formula  space group  lab value  method  result
La4Ni8CuAgSb6  I-42m  -  PBEsol+DMFT  γ_el 33.54 mJ/(mol K²)
InAgTe2  R-3m, #166  InAgTe2 (chalcopyrite, I-42d): linear thermal expansion coefficient 4.3 10⁻⁶/K (polycrystal)  PET-OMAD-S (machine-learned potential)  minimum optical phonon frequency ω_min at the Γ point (imaginary modes negative) 54.89 1/cm; average linear thermal expansion coefficient at 300 K 21.18 ppm/K; average Grüneisen parameter at 300 K 2.247; heat capacity C_p at 300 K 102.56 J/(mol K); entropy at 298.15 K 201.04 J/(mol K)
Tl27Rb14Cs  P-62m, #189  -  r2SCAN  E above hull 0.0 meV/atom; cohesive energy E_c 1.78 eV atom⁻¹; density of states at the Fermi energy 0.40 per eV per atom; band-structure Sommerfeld coefficient γ_band 39.5 mJ/(mol K²); density ρ 6.76 g/cm^3; SOC-corrected formation energy -0.213 eV atom⁻¹
GaNiCa  Pnma, #62  -  r2SCAN  E above hull 47 meV/atom; cohesive energy E_c 3.62 eV atom⁻¹; density of states at the Fermi energy 0.52 per eV per atom; band-structure Sommerfeld coefficient γ_band 3.66 mJ/(mol K²); density ρ 5.13 g/cm^3